Na2AgAlP2 (sodium silver aluminum phosphide) (Ibam, orthorhombic) by DFT (r2SCAN) -> average QTAIM atomic volume of Na 9.9 Å^3, average QTAIM atomic volume of Ag 20.2 Å^3, average QTAIM atomic volume of Al 6.0 Å^3, average QTAIM atomic volume of P 35.8 Å^3
intermetallic CaCu (P6_3/mmc, hexagonal) by r2SCAN+rVV10 -> average QTAIM atomic volume of Ca 25.4 Å^3, average QTAIM atomic volume of Cu 27.0 Å^3
BaLaCuSi3 (barium lanthanum copper silicide) (Fmmm, orthorhombic) by DFT (r2SCAN) -> shear modulus G 53.6 GPa, tensile modulus 130 GPa, transverse contraction ratio 0.21, ρ_calc 5.04 g/cc, modulus of hydrostatic compression 73.7 GPa, universal anisotropy factor AU 0.10
ordered Al2Se1.5S1.5 (P1, triclinic) by DFT (r2SCAN) -> hole eff. mass (directional harmonic avg.) 1.236 m₀, highest zone-center phonon frequency of the computed cell 446.4 cm⁻¹, mixing enthalpy with respect to Cc Al2Se3 and Cc Al2S3 5.448 meV atom⁻¹
tetragonal Zr2Ni(110)/rhombohedral CaPtF6(01-12) by r2SCAN+rVV10 -> shortest nearest-neighbor distance across the interface 1.94 Å, interface dipole barrier -2.27 eV
Rb2Yb2SbAs (P4mm) by r2SCAN+rVV10 -> arsenic 4p band centre (filled states only, valence band top at zero) -2.54 eV
cubic RuSe2(100)/tetragonal NdOCl(001) by r2SCAN+rVV10 -> work of separation (WoS) 0.94 J/m2, shortest nearest-neighbor distance across the interface 2.60 Å, interface dipole barrier 0.20 eV
NaPbGaF6 (P312) by DFT (r2SCAN) -> energy above the ground-state hull 16 meV atom⁻¹, E_coh 4.17 eV atom⁻¹, ρ_calc 5.16 g/cc, ΔHf (incl. SOC) -2.794 eV atom⁻¹
CaSn2O5 (Cmcm) by DFT (r2SCAN) -> formation energy per atom -2.2 eV atom⁻¹
SrSn2S4 (strontium tin sulfide) (Pnma, orthorhombic) by r2SCAN+rVV10 -> band-gap shift per unit pressure -80.2 meV/GPa, calculated band-gap deformation potential dE_g/d ln V 3.12 eV, calculated hydrostatic deformation potential of the lowest direct gap (dE/d ln V) 2.77 eV, modulus of hydrostatic compression 38.9 GPa
Ag2 S3 Sn1 Te1 Zn1 (Cm, monoclinic), conduction electrons by r2SCAN with spin–orbit coupling (remark: The undoped crystal's own electrons and holes change the coefficient by 10 μV/K or more up to 10¹⁸ per cm³ at 600 K and up to 10¹⁹ at 900 K, and the second set's often at heavier doping and lower temperature too. Those values hang on the gap, and on giving electrons and holes the same relaxation time. r2SCAN usually makes a gap too narrow. HSE06 gives these bands a gap of 0.89 eV) -> thermoelectric power at 900 K and a carrier density of 1e+18 cm⁻³ -121 μV/K, thermoelectric power at 900 K and a carrier density of 1e+19 cm⁻³ -166 μV/K, thermoelectric power at 900 K and a carrier density of 1e+20 cm⁻³ -117 μV/K
rock-salt holmium monotelluride by r2SCAN+rVV10 (remark: metallic, and in good metals electrons carry most of the heat) -> bulk modulus divided by modulus of rigidity 2.81, P-wave velocity VP 3.54 km s⁻¹, transverse sound velocity 1.74 km s⁻¹, mean sound speed 1.95 km s⁻¹, T_Debye 191 K, amorphous limit of the lattice thermal conductivity 0.42 W/(m·K)